| crystal | symmetry | system | theory | remark | result |
|---|---|---|---|---|---|
| NaLiTe | P42/mmc | - | SCAN+rVV10 | - | formation energy from the elements -1.07 eV/atom |
| CaLuB3O7 | Cmm2 | - | r2SCAN meta-GGA | - | formation energy from the elements -3.08 eV/atom |
| monoclinic ordered In0.625Ga0.375As | #6 | - | WC | doubtful: it includes the strain energy of another functional's geometry | formation energy from the elements -0.22 eV/atom |
| LiSn2As3 | Cc | - | r2SCAN+rVV10 | - | cell volume per atom 26.4 Å3/atom |
| trigonal GaIn2Na3O6 | #162 | uniaxial [0001] strain of +2% | r2SCAN meta-GGA | - | average transverse strain -0.092 % |
| rhombohedral Ge4Sb2Te7 | - | (0001) surface plane, top layer Te, then Sb | r2SCAN+rVV10 | - | out-of-plane displacement of outer tellurium atoms (positive away from the slab centre) 0.01 Å |
| K2RaSnPo4 | I-42m | - | r2SCAN+rVV10 | - | energy above the ground-state hull 0.0 meV per atom; crystal binding energy relative to isolated atoms 3.05 eV/atom; ρ_calc 6.52 g/cm^3; SOC-corrected formation energy -0.893 eV/atom |
| monoclinic TiCoBa2O6 | #12 | - | HSE06 hybrid DFT | - | computed minimum direct band gap 2.05 eV |